DFT results

rhombohedral intermetallic Ti3Co4Zn (R-3m) was studied in DFT-r2SCAN, where its formation energy equals -0.4 eV per atom.
perovskite KNiF3 was studied in vdW-DF3-opt2, where its formation energy equals -2.3 eV per atom.
monoclinic Y2Cr2CSi2 (C2/m) was studied in OFR2 (remark: doubtful: it includes the strain energy of another functional's geometry), where its formation energy equals -0.6 eV per atom.
rhombohedral magnesium gallium selenide MgGa2Se4 (R3m) was studied in DFT-HSE06, where its formation energy equals -0.8 eV per atom.
orthorhombic intermetallic RhPt3 (Pmmm) was studied in r2SCAN+rVV10 (remark: doubtful: it includes the strain energy of another functional's geometry), where its formation energy equals 0.0 eV per atom.
Within DFT-r2SCAN, rhombohedral intermetallic V3Ru4Cu (R-3m) is found to have a formation energy of -0.3 eV per atom.
L12 Ti3Al was studied in DFT-r2SCAN, where its formation energy equals -0.3 eV per atom. As measured, Ti3Al (P63/mmc) has a formation enthalpy of -101.2 kJ/mol (from fcc Al and alpha-Ti).
Pt3Ge2 (Pnma) was studied in DFT-r2SCAN, where its formation energy equals -0.4 eV per atom.
orthorhombic silver tin chloride Ag3SnCl8 (C222) was studied in r2SCAN+rVV10, where its formation energy equals -0.9 eV per atom.
orthorhombic yttrium cobalt germanide Y2CoGe6 (Amm2) was studied in DFT-r2SCAN, where its formation energy equals -0.5 eV per atom.
Within BEEF-vdW, tetragonal intermetallic Co5Cu2Al7 (P4/mmm) (remark: doubtful: it includes the strain energy of another functional's geometry) is found to have a formation energy of -0.5 eV per atom.
Within PET-OMat (a learned potential that was trained on PBE), at its own relaxed structure and not DFT's, inverse Heusler Fe2CoSi is found to have a formation energy of -0.4 eV per atom.